DFT results

HISS run on Cd3MgSSe3 [#6] finished: volume of the conventional unit cell = 215.8 Å³, number of atoms in the cell = 8, volume per atom = 26.97 Å³
HSE06 run on NbRuFeIn [F-43m] finished: volume of the unit cell = 240.2 Å³, number of formula units Z = 4, volume per atom = 15.01 Å³
PBEsol run on AuNi3Sn4 [#51] finished: conventional cell volume = 289.7 Å³, number of atoms in the cell = 16
r2SCAN+rVV10 run on BAsH4 [Amm2] finished: volume of the unit cell (Z = 2) = 129.4 Å³
HSE06 run on In3Sn2PbSb3 [R3] finished: unit cell volume (hexagonal axes) = 805.2 Å³, number of atoms in the cell = 27, volume per atom = 29.82 Å³
rVV10 run on monoclinic Ga2Se3 finished: conventional cell volume (Z = 4) = 518.4 Å³
PBEsol run on TiSnS4 [#65] finished: unit cell volume (12 atoms) = 251.8 Å³
MEAM (force field) run on PdNi2 [#164] finished: volume of the conventional unit cell (3 atoms) = 37.44 Å³
r2SCAN+rVV10 run on Sr2Fe2O5 [I4/mmm] finished: unit cell volume = 238.9 Å³, number of atoms in the cell = 18
r2SCAN run on Ca2Pt2Cd [#71] finished: volume of the conventional unit cell (Z = 2) = 222.3 Å³
PBE run on double perovskite Ca2MnReO6 finished: unit cell volume = 235.2 Å³, number of atoms in the cell = 20
r2SCAN+D3(BJ) run on HgI [I4/mmm] finished: unit-cell volume = 286.5 Å³, number of atoms in the cell = 8
SevenNet-l3i5 (machine-learned potential) run on MoWO4 [Pc] (remark: doubtful: it relaxed to a cell whose proportions differ from the given one's by over 8%) finished: unit cell volume = 140.5 Å³, number of formula units Z = 2
OFR2 run on LiH3N3C3O3Cl [R3m] finished: cell volume V (hexagonal axes) = 477.6 Å³, number of atoms in the cell = 42
PBE run on CsMn2P2 [#139] finished: volume of the unit cell (10 atoms) = 215.6 Å³
Stillinger-Weber (force field) run on CdHg2Zn2S5 [#8] finished: unit cell volume = 456.3 Å³, number of atoms in the cell = 20
PET-OMat-S (machine-learned potential) run on Ga4PAsSb2 [#8] finished: volume of the conventional unit cell = 415.1 Å³, number of formula units Z = 2
r2SCAN run on NaSb3O8 [#189] finished: unit cell volume = 133.9 Å³, number of atoms in the cell = 12
PET-MAD-S 1.6 (machine-learned potential) run on VMo2NbO8 [#10] finished: unit-cell volume (Z = 1) = 129.8 Å³
PBEsol run on AuBiS2 [#166] finished: volume of the conventional unit cell (hexagonal axes) = 250.0 Å³, number of formula units Z = 3
r2SCAN run on MgPdSn [#186] finished: volume of the unit cell (6 atoms) = 117.8 Å³
r2SCAN run on Mo3Pd13 [#38] finished: unit cell volume = 477.4 Å³, number of atoms in the cell = 32
SCAN run on AlN [Fm-3m] finished: unit cell volume = 65.31 Å³, number of formula units Z = 4
SevenNet-0 (machine-learned potential) run on tetragonal InTe [I4/mcm] finished: unit cell volume (Z = 8) = 543.3 Å³